Simulation summary

C20H44Li2N4 (P-1), hydrogen vacancy, site 2i at 0.46 0.12 0.08 | r²SCAN+rVV10 with HSE06 band edges (remark: further charges may be stable) | free-to-bound emission linewidth at 300 K (hole capture in charge state -1): 0.70 eV